First-principles data

Calculations on holes in LiSi2B (P42/nmc) with r2SCAN + spin-orbit coupling yield a highest power factor over relaxation time (300 K) of 16 ×10¹⁰ W/(m K² s), a highest power factor over relaxation time (600 K) of 40 ×10¹⁰ W/(m K² s) and a highest power factor over relaxation time (900 K) of 63 ×10¹⁰ W/(m K² s).

With HSE06 + spin-orbit coupling, we obtain for holes in ordered BaSe0.25S0.75 (Cmmm, No. 65) a highest power factor over relaxation time (300 K) of 19 ×10¹⁰ W/(m K² s), a highest power factor over relaxation time (600 K) of 49 ×10¹⁰ W/(m K² s) and a highest power factor over relaxation time (900 K) of 71 ×10¹⁰ W/(m K² s).

With r2SCAN + spin-orbit coupling, we obtain for electrons in Mg3TeSe2 (Cc, No. 9) a highest power factor over relaxation time (with a coefficient of at least 100 microvolt per K, 300 K) of 1.9 ×10¹⁰ W/(m K² s) and a highest power factor over relaxation time (with a coefficient of at least 100 microvolt per K, 600 K) of 15 ×10¹⁰ W/(m K² s).

With HSE06 + spin-orbit coupling, we obtain for holes in La2MgO4 (Cmce) a highest power factor over relaxation time (300 K) of 21 ×10¹⁰ W/(m K² s), a highest power factor over relaxation time (600 K) of 39 ×10¹⁰ W/(m K² s) and a highest power factor over relaxation time (900 K) of 47 ×10¹⁰ W/(m K² s).

Calculations on electrons in TiTe2O6 (P2_1/c, No. 14) with HSE06 + spin-orbit coupling yield a highest power factor over relaxation time (300 K) of 11 ×10¹⁰ W/(m K² s), a highest power factor over relaxation time (600 K) of 23 ×10¹⁰ W/(m K² s) and a highest power factor over relaxation time (900 K) of 28 ×10¹⁰ W/(m K² s).

With r2SCAN + spin-orbit coupling, we obtain for holes in Ba4BiAsO (I4mm) (remark: The undoped crystal's own electrons and holes change the coefficient by 10 μV/K or more up to 10¹⁸ per cm³ at 600 K and up to 10¹⁹ at 900 K, and the second set's often at heavier doping and lower temperature too. Those values hang on the gap, and on giving electrons and holes the same relaxation time. r2SCAN usually makes a gap too narrow. HSE06 gives these bands a gap of 0.70 eV) a highest power factor over relaxation time (300 K) of 3.0 ×10¹⁰ W/(m K² s), a highest power factor over relaxation time (600 K) of 7.3 ×10¹⁰ W/(m K² s) and a highest power factor over relaxation time (900 K) of 11 ×10¹⁰ W/(m K² s).

With HSE06 + spin-orbit coupling, we obtain for electrons in SnGaInF6 (P3m1, No. 156) a highest power factor over relaxation time (300 K) of 5.1 ×10¹⁰ W/(m K² s), a highest power factor over relaxation time (600 K) of 18 ×10¹⁰ W/(m K² s) and a highest power factor over relaxation time (900 K) of 35 ×10¹⁰ W/(m K² s).

Calculations on electrons in ordered CdTe0.2S0.8 (R3m, No. 160) with r2SCAN + spin-orbit coupling (remark: The undoped crystal's own electrons and holes change the coefficient by 10 μV/K or more up to 10¹⁸ per cm³ at 300 K, up to 10¹⁹ at 600 K and up to 10¹⁹ at 900 K, and the second set's often at heavier doping and lower temperature too. Those values hang on the gap, and on giving electrons and holes the same relaxation time. r2SCAN can close a real gap. HSE06 gives these bands a gap of 0.31 eV) yield a highest power factor over relaxation time (with a coefficient of at least 100 microvolt per K, 600 K) of 3.3 ×10¹⁰ W/(m K² s) and a highest power factor over relaxation time (with a coefficient of at least 100 microvolt per K, 900 K) of 6.0 ×10¹⁰ W/(m K² s).